Simulation summary

At the r2SCAN meta-GGA level, BaLa2CoS5 (space group No. 140) shows an average on-site force constant of Ba of 44 N/m, an average on-site force constant of La of 113 N/m, an average on-site force constant of Co of 149 N/m and an average on-site force constant of S of 97 N/m.
At the PET-OMat-S (machine-learned potential) level, AgCu3Zn4 (space group No. 123) (uniaxially strained by -0.75% along [001]) shows a V/N of 13.8 Å³ per atom.